Simulation summary

Calculations on RuCuP (F4̄3m) with r2SCAN yield a crystallographic density Dx of 8.081 g/cm3, an average nearest-neighbor distance of 2.355 angstrom, a length of lattice vector a of 5.438 angstrom and an average nearest-neighbor distance at the 4-coordinate Cu site of 2.355 angstrom. With r2SCAN, we obtain for La3LuAu4O4 (I4mm) (remark: doubtful: the gap is so narrow that the bands may be inverted) a directionally averaged hole effective mass (harmonic mean) of 0.317 m_0. With r2SCAN, we obtain for InSb₂Te₄ (R3̄m) a superconducting pairing gap of 1.2 meV, a spread in the pairing gap Δ of 18 %, a London magnetic penetration depth of 120 nm, a coherence length of 34 nm, a γ (with electron-phonon mass enhancement) of 16 mJ/(K² mol of formula units) and a Fermi-level density of states g(EF) summed over spin of 0.42 per eV per atom. With r2SCAN, we obtain for Ir₂ZnIn (P4/mmm) an intensity reflection coefficient at 450 nm of 47 %, an intensity reflection coefficient at 550 nm of 50 %, an intensity reflection coefficient at 633 nm of 50 % and an intensity reflection coefficient at 650 nm of 50 %.